Calculated properties

We ran MACE-MPA-0 (machine-learned potential) on CuHgBeS3 [#44] and found that its shear modulus (Hill average) is 24.33 GPa, its Young's modulus (Hill average) is 64.99 GPa, its Poisson's ratio (Hill average) is 0.336, its longitudinal speed of sound in a polycrystal is 4.304 km/s, its transverse speed of sound in a polycrystal is 2.140 km/s and its elastic Debye temperature is 266.8 K.